Computed values

When Ni6Ga4AlSn in I4/mmm, tetragonal is calculated with PBEsol, the single-crystal elastic constant C33 is 212.4 GPa, the single-crystal elastic constant C44 is 70.10 GPa, the Voigt-Reuss-Hill Poisson ratio ν_VRH is 0.376, the polycrystalline longitudinal sound velocity is 5.143 km s⁻¹, the polycrystalline transverse sound velocity is 2.292 km s⁻¹ and the θD from elastic constants is 332.7 K.

When F substituting for S in NdCuS2 in P21/c, monoclinic (site multiplicity 4, Wyckoff letter e, coordinates 0.09 0.73 0.5) is calculated with HSE06 (remark: 4f levels left out), the (+1/0) level relative to the valence band maximum is 2.05 eV and the (+1/0) level's depth below the conduction band minimum is 0.02 eV.

When C10H22Cl6Ga2Se2 in P-1, triclinic is calculated with r2SCAN, the bandgap (r2SCAN, SOC not included) is 4.76 eV.

When elpasolite Cs2LiYCl6 in Fm-3m is calculated with r2SCAN and r2SCAN+rVV10, the highest polar longitudinal optical phonon frequency is 306 cm⁻¹.

When holes in Mo2TeSe2S in P3m1 is calculated with HSE06+SOC, the Seebeck coefficient α for a doping density of 1e+20/cm³ at 300 K is 18 μV/K and the Seebeck coefficient α for a doping density of 1e+21/cm³ at 300 K is 26 μV/K.

We ran r2SCAN on ScMg2In in Amm2, orthorhombic and found that its electronic density of states at the Fermi level N(EF) is 0.50 per eV per atom.

We ran r2SCAN+U on Ag5CuF8 in I-4, tetragonal and found that its energy above the hull (EAH) is 15 meV atom⁻¹ and its mass per unit volume is 6.86 g/cm3.

We ran r2SCAN on amorphous SiO2/largely crystalline HfO2 with an oxide layer of 50% Ga and 50% In (remark: a learned potential made the glass) and found that its threshold voltage shift ΔVth is -0.091 V, its added stack thickness Δt is 2.181 Å and its energy per cation with respect to the bulk crystalline oxide is 0.362 eV.